{"compound": "Al28 Mg1 O42", "space_group": "P3", "method": "DFT-r2SCAN", "unit cell volume [Å³]": 626.9, "number of atoms in the cell": 71}
{"compound": "Ru1 Sc1 Zn1", "space_group": "Cmcm", "method": "DFT-r2SCAN", "unit cell volume [Å³]": 386.6, "number of formula units Z": 8}
{"compound": "BaScN3", "space_group": "Pm-3m", "method": "DFT-r2SCAN", "unit cell volume [Å³]": 78.31, "number of formula units Z": 1, "volume per atom [Å³]": 15.66}
{"compound": "ThRu2P2", "space_group": "P3221", "method": "DFT-r2SCAN", "unit cell volume (15 atoms) [Å³]": 267.3, "volume per atom [Å³]": 17.82}
{"compound": "BaAlGeH", "space_group": "P3m1", "method": "DFT (LDA)", "unit cell volume [Å³]": 80.83, "number of formula units Z": 1}
{"compound": "Hf3 Nb3 Sb1 Sn1", "space_group": "R3", "method": "DFT-PBE", "unit cell volume (hexagonal axes) [Å³]": 488.8, "number of formula units Z": 3}
{"compound": "Ge1 Pb4 Sn3", "space_group": "Amm2", "method": "MACE-MPA-0 (machine-learned potential)", "unit cell volume [Å³]": 598.4, "number of formula units Z": 2}
{"compound": "TaVMoO8", "space_group": "P1", "method": "DFT-PBEsol", "unit cell volume (Z = 1) [Å³]": 145.7}
{"compound": "CTi2", "space_group": "P-3m1", "method": "r2SCAN+rVV10", "unit cell volume [Å³]": 39.61, "number of atoms in the cell": 3, "volume per atom [Å³]": 13.20}
{"compound": "B8 Be4 Te3 Ti9", "space_group": "P6̄2m", "method": "DFT-r2SCAN", "unit cell volume [Å³]": 285.4, "number of formula units Z": 1, "volume per atom [Å³]": 11.89}
{"compound": "Al1 As6 Ga2 In3", "space_group": "P3m1", "method": "PET-OMat-S+D3(BJ) (machine-learned potential)", "unit cell volume (Z = 1) [Å³]": 308.4}
{"compound": "Li1 O8 W2 Yb1", "space_group": "P2/c", "method": "PBE+U", "unit cell volume (Z = 2) [Å³]": 299.0}
{"compound": "SnGe3CSi7", "space_group": "Cm", "method": "DFT-PBEsol", "unit cell volume (Z = 2) [Å³]": 472.0}
{"compound": "Br1 Cl2 F6 K3", "space_group": "C2/m", "method": "DFT-HSE06", "unit cell volume [Å³]": 571.0, "number of formula units Z": 2}
{"compound": "B1 O6 P1 Si1", "space_group": "P1", "method": "DFT-r2SCAN", "unit cell volume (Z = 1) [Å³]": 94.23}
{"compound": "Ag1 Cu2 Sn1", "space_group": "F4̄3m", "method": "DFT-PBEsol", "unit cell volume [Å³]": 247.1, "number of atoms in the cell": 16}